Computed values

According to r2SCAN, Sn5SiC4 in Cm, #8 (P = 8 GPa) has a longest distance from Si to its first shell of neighbours of 3.422 Å and a change in volume of -7.835 %.